First-principles data

Within r²SCAN + SOC, ordered Sn0.8Ge0.2Te (space group I4) (remark: The undoped crystal's own electrons and holes change the coefficient by 10 μV/K or more up to 10¹⁹ per cm³ at 600 K and up to 10²⁰ at 900 K, and the second set's often at heavier doping and lower temperature too. Those values hang on the gap, and on giving electrons and holes the same relaxation time. r2SCAN usually makes a gap too narrow. HSE06 gives these bands a gap of 0.35 eV) is found to have an intrinsic σ/τ at 300 K of 0.029 ×10¹⁸ per Ω m s, an intrinsic σ/τ at 600 K of 0.94 ×10¹⁸ per Ω m s and an intrinsic σ/τ at 900 K of 4.4 ×10¹⁸ per Ω m s. Within r2SCAN, MgGa2SiAs4 (space group I-42m) is found to have a ΔEf of -0.42 eV/atom. Within r2SCAN, Sr2Cu4BiSb3 (space group P-4m2) is found to have a λ at the reflectance dip of 670 nm and a minimum reflectance of the dip of 30 %. the In0.8125Ga0.1875As0.5625P0.4375/InAlAs (In fraction 0.375) interface on InP(001) was studied in HSE06 + SOC, where its CBM of In0.375Al0.625As relative to In0.8125Ga0.1875As0.5625P0.4375 equals 0.595 eV, its VBM of In0.8125Ga0.1875As0.5625P0.4375 relative to In0.375Al0.625As equals 0.136 eV, its computed Eg(In0.8125Ga0.1875As0.5625P0.4375) equals 0.880 eV and its computed Eg(In0.375Al0.625As) equals 1.611 eV. Within HSE06 + SOC, PbS2 (lead(IV) sulfide) (space group I4/mcm) is found to have an intrinsic a-axis thermopower at 300 K of -87 μV/K, an intrinsic a-axis thermopower at 600 K of -76 μV/K, an intrinsic a-axis thermopower at 900 K of -67 μV/K, an intrinsic Seebeck coefficient along the c axis at 300 K of 63 μV/K, an intrinsic Seebeck coefficient along the c axis at 600 K of 27 μV/K and an intrinsic Seebeck coefficient along the c axis at 900 K of 12 μV/K. Within optB88-vdW, Li2BaCaP2 (space group P-3m1) is found to have an atomic volume of 22.2 Å^3/atom. Within r²SCAN+rVV10, the interface between Cr(110) and YAlO3(100) (orthorhombic perovskite type) (remark: this method failed a lab check: a work of adhesion's change between two substrates) is found to have an interfacial cleavage energy of 2.09 J m-2, a work of adhesion Wad (at most 2γ_metal) of 2.09 J m-2 and an angle of contact of 110 degrees. the InP/GaPSb (Sb fraction 0.6875) interface on InP(001) was studied in HSE06 + SOC, where its VBM of InP relative to GaP0.3125Sb0.6875 equals -0.883 eV and its computed Eg(InP) equals 1.384 eV.